Simulation summary

Task: estimate the DD-RSH-CAM result for a F-on-Te substitution (F_Te) in Ga2GeTe (I-42d, #122).
Answer: ε(-/+) − E_v 0.61 eV and E_c − ε(-/+) 0.65 eV

Q: What does DFT-r2SCAN give for KLaF4 (Pnma)?
A: The mean atomic volume is 16 Å^3/atom.

Q: What does r2SCAN+SOC give for LiScI4O12 (P-1, #2)?
A: The SOC-induced valence-band spin splitting is 0.00 meV, the linear spin-splitting coefficient for holes is 0.00 eV Å, the CB spin splitting is 0.00 meV and the conduction-band spin-splitting constant α is 0.00 eV Å.

Q: What does DFT-r2SCAN give for NbHf2ScN4 (Cmmm, #65)?
A: The incompressibility is 277 GPa.

Q: What does HISS give for a (10-10)-oriented surface of AlZnNi4Zr2 (P-3m1, #164) (10.5 Å thick)?
A: The density of electronic states g(E) within roughly 0.2 eV on either side of the Fermi level is 0.422 states/eV per atom.

Task: estimate the DFT-r2SCAN result for ZnY4N3 (P6_3/mmc, #194).
Answer: wavelength of the reflectance dip 610 nm and R at the reflectance dip 21 %

Q: What does DFT-HSE06 give for Y2MnO8As (I-4m2, #119)?
A: The calculated band-gap energy is 3.3 eV.

Task: estimate the DFT-r2SCAN result for BaSrZnAsSb (Pm).
Answer: reciprocal of the direction-averaged inverse hole effective mass 0.207 m_0, maximum phonon frequency at Γ (simulation cell) 257.8 1/cm and energy relative to the composition-weighted average of Ba2ZnAsSb and Sr2ZnAsSb in their P21/m forms 4.300 meV atom⁻¹

Q: What does DFT-r2SCAN give for RbHSe (P2_1/m, #11)?
A: The electron band mass is 0.36 m_0.

Task: estimate the DFT-r2SCAN result for ScPdAgGa (F-43m).
Answer: ε_1 at 633 nm -7.1 and imaginary part of the dielectric function at 633 nm 8.8

Q: What does DFT-r2SCAN give for Cu2MgY2 (P4/mbm, #127)?
A: The calculated band-gap energy is 0.0 eV.

Task: estimate the DFT-r2SCAN result for PtRh2Pd (I-4m2, #119).
Answer: density of electronic states g(E) within roughly 0.2 eV on either side of the Fermi level 1.598 states/eV per atom, mean Fermi velocity ⟨v_F⟩ 3.302 10⁵ m/s, Drude plasma energy ħω_p averaged over directions 6.623 eV, basal-plane Drude plasma energy ħω_p 7.175 eV, unscreened plasma frequency along c 5.351 eV and directionally averaged resistivity–mean free path product 4.984 10⁻¹⁶ Ω m²

Q: What does r2SCAN+U shifted to the HSE06 gap give for CaNiCrO(PO4)2 (Pnma)?
A: The a-axis refractive index at 589 nm is 1.86, the n (E ∥ b, λ = 589 nm) is 1.78 and the index of refraction for c-polarized light (589 nm) is 1.96.

Task: estimate the r2SCAN shifted to the HSE06 gap result for MnSr2S3 (Pnma, #62).
Answer: static refractive index n(0) 2.21, electronic part of the relative permittivity (ε_el) 4.87, 589 nm refractive index 2.31, birefringence Δn at long wavelengths 0.030, 589 nm birefringence 0.042 and ν_d 15

Q: What does SevenNet-0+D3(BJ) (machine-learned potential) give for Zr2S4Br3Cl (P1)?
A: The lowest Γ-point phonon frequency excluding acoustic modes (imaginary reported as negative) is 57.64 1/cm.

Q: What does DFT-r2SCAN give for OsRbCs2O4 (C2, #5)?
A: The Cs 5p PDOS per atom integrated over occupied states is 5.9, the band center ε_5p − E_VBM of occupied Cs states is -9.17 eV, the Rb 4p PDOS per atom integrated over occupied states is 6.0, the band center ε_4p − E_VBM of occupied Rb states is -11.69 eV, the Os 5d PDOS per atom integrated over occupied states is 5.4 and the band center ε_5d − E_VBM of occupied Os states is -4.82 eV.

Q: What does DFT-HSE06 give for a defect pair of a Zn vacancy and a Cl-on-O substitution (V_Zn–Cl_O) in zincite (ZnO) (remark: shallow levels aren't counted)?
A: The max. stable charge state is 1 e and the lowest stable net charge is -1 e.

Task: estimate the r2SCAN+U result for a random alloy of Sr3VTiO7 (I4/mmm).
Answer: mean atomic volume 13 Å^3/atom

Task: estimate the a learned potential, on a structure that the potential relaxed and DFT didn't result for PdHo2SrO5 (Pnma, #62).
Answer: equilibrium volume V_0 from ML force field relaxation only (no DFT relaxation) 13.77 Å^3/atom, E_f (MLIP energy and geometry, not DFT-relaxed) -2.986 eV per atom and MLIP energy above competing phases (MLIP-relaxed structure, no DFT relaxation) 57 meV atom⁻¹

Task: estimate the DFT-r2SCAN result for PtPd2Sc3 (P4/mmm, #123).
Answer: incompressibility 131 GPa

Q: What does DFT-PBEsol give for a neutral N vacancy (V_N) in Zr2YNaN4 (R-3m, #166)?
A: The total magnetic moment change ΔM upon vacancy formation is 0.00 μB.

Task: estimate the r2SCAN+rVV10 with HSE06 band edges result for a vertical WS2/Bi2Te3 heterostructure of monolayers.
Answer: ΔE_c (WS2 relative to Bi2Te3) 1.22 eV

Task: estimate the DFT-PBEsol result for NbB2 (Pmmn).
Answer: density of electronic states g(E) within roughly 0.2 eV on either side of the Fermi level 0.590 states/eV per atom, Drude plasma energy ħω_p averaged over directions 4.330 eV and directionally averaged resistivity–mean free path product 10.39 10⁻¹⁶ Ω m²

Q: What does DFT-r2SCAN give for SnAl3IrY3Si (P-6, #174)?
A: The distance between the nearest iridium and aluminum atoms is 2.66 Å, the distance between the nearest aluminum and silicon atoms is 2.78 Å, the distance between the nearest aluminum and tin atoms is 2.86 Å and the distance between the nearest yttrium and iridium atoms is 2.89 Å.

Task: estimate the DFT (LDA) result for BiInMg (F-43m, #216).
Answer: longitudinal sound velocity v_l (polycrystalline) 2.976 km s⁻¹, transverse elastic wave velocity in the polycrystal 1.412 km s⁻¹ and elastic Debye temperature θ_D 156.5 K

Experimentally, ThO2 (Fm-3m) has a formation enthalpy of -4.2369 eV/atom (fluorite, 298 K, combustion calorimetry).
Task: estimate the r2SCAN+D4 result for thorianite (ThO2).
Answer: formation energy from the elements -4.2 eV per atom

Q: What does MN12-SX give for RhNiCu2Al4 (Imma)?
A: The density of electronic states g(E) within roughly 0.4 eV on either side of the Fermi level is 0.231 states/eV per atom.

Q: What does DFT-r2SCAN give for Au5AgMg3 (P6_3/mcm, #193)?
A: The Ag 4d PDOS per atom integrated over occupied states is 9.9, the occupied Ag 4d band centre relative to E_F is -4.86 eV, the Au 5d PDOS per atom integrated over occupied states is 9.8 and the occupied Au 5d band centre relative to E_F is -4.80 eV.

Q: What does DFT-r2SCAN give for PtIrP (F-43m, #216)?
A: The distance between the nearest iridium and phosphorus atoms is 2.43 Å and the distance between the nearest platinum and phosphorus atoms is 2.43 Å.

Task: estimate the DFT-r2SCAN result for InMg5Sc4 (C2/m, #12).
Answer: density of electronic states at ε_F 0.67 per eV per atom

Task: estimate the r2SCAN+rVV10 result for FrAs4O6Cl (P6/mmm, #191).
Answer: high-frequency edge of the phonon DOS 809 1/cm, ⟨ω_ph⟩ 311 1/cm, Debye characteristic temperature from the first moment of the phonon spectrum 597 K, largest phonon band gap 200 1/cm, phonon zero-point energy E_ZP 57.8 meV atom⁻¹ and heat capacity per unit mass at constant volume and 298 K 0.363 J/(g K)

Task: estimate the r2SCANh result for TiPd2O6 (P2/m, #10).
Answer: mean atomic volume 10 Å^3/atom